DFT results

According to r2SCAN+rVV10, CuBaSb (space group I4_1md) has a bulk modulus of 51 GPa.